r²SCAN+U gives BeMn3O4 in P-43m a unit cell volume (Z = 1) of 89.84 Å³ and a volume per atom of 11.23 Å³.
r²SCANh predicts that Zn16Ti16O47S in P1 has a unit cell volume (80 atoms) of 828.0 Å³.
r2SCAN predicts that Cr6TeO12 in No. 148 has a unit cell volume (hexagonal axes, Z = 3) of 669.8 Å³.
rigid-ion Morse (force field) predicts that Ba2TiSnO6 in No. 123 has a unit cell volume (10 atoms) of 134.2 Å³ and a volume per atom of 13.42 Å³.